Computed values

## SbGaSe2Te in Pm, sheet, 1 layer
HSE06+D3 results
calculated band gap: 1.21 eV